First-principles data

CuAu3ZnGa in No. 11 was studied in r²SCAN, where its bandgap calculated with spin–orbit coupling (SOC) equals 0.00 eV.